Q: What does r2SCAN+rVV10 give for Pu3ThK4S8 in R-3m, #166?
A: The occupation n_3p per K atom is 6.0, the band center ε_3p − E_F of occupied K states is -15.18 eV, the occupation n_6d per Th atom is 2.2, the occupation n_5f per Th atom is 0.6, the band center ε_5f − E_F of occupied Th states is -3.47 eV and the occupation n_6d per Pu atom is 1.9.

Q: What does r2SCAN+rVV10 give for PuLiCs2At6 in Fm-3m, #225?
A: The occupation n_6p per At atom is 5.4 and the band center ε_6p − E_F of occupied At states is -2.25 eV.

Q: What does DFT (r2SCAN) give for WTbB4 in Pbam, #55?
A: The occupation n_5d per Tb atom is 2.1, the occupied Tb 5d band center relative to the valence band maximum is -3.77 eV, the occupation n_5d per W atom is 4.7, the occupied W 5d band center relative to the valence band maximum is -3.29 eV, the occupation n_2p per B atom is 2.5 and the occupied B 2p band center relative to the valence band maximum is -4.41 eV.

Task: estimate the DFT (r2SCAN) result for Au2Ho5Sb in I4/mcm, #140.
Answer: occupation n_5d per Ho atom 2.1, band center ε_5d − E_F of occupied Ho states -1.97 eV, occupation n_5d per Au atom 9.5, band center ε_5d − E_F of occupied Au states -5.27 eV, occupation n_5s per Sb atom 1.5 and band center ε_5s − E_F of occupied Sb states -9.85 eV

Q: What does r2SCAN+rVV10 give for Rh2Ba2Sb in C2/c, #15?
A: The occupation n_5p per Sb atom is 3.8 and the band center ε_5p − E_F of occupied Sb states is -3.37 eV.

Q: What does DFT (r2SCAN) give for MoNb2Zr in Immm, #71?
A: The occupation n_4d per Zr atom is 3.0, the band center ε_4d − E_F of occupied Zr states is -1.70 eV, the occupation n_4d per Nb atom is 4.2, the band center ε_4d − E_F of occupied Nb states is -1.70 eV, the occupation n_4d per Mo atom is 5.4 and the band center ε_4d − E_F of occupied Mo states is -1.74 eV.

Q: What does r2SCAN+rVV10 give for C15H17F2NO2 in P2_1, #4?
A: The occupation n_2p per C atom is 2.7, the occupied C 2p band center relative to the valence band maximum is -5.62 eV, the occupation n_1s per H atom is 0.7, the occupied H 1s band center relative to the valence band maximum is -5.86 eV, the occupation n_2p per O atom is 4.6 and the occupied O 2p band center relative to the valence band maximum is -4.22 eV.

Q: What does DFT (r2SCAN) give for La4Pd2In5 in P2/m?
A: The occupation n_5s per In atom is 1.2, the band center ε_5s − E_F of occupied In states is -5.30 eV, the occupation n_5p per In atom is 2.0 and the band center ε_5p − E_F of occupied In states is -1.94 eV.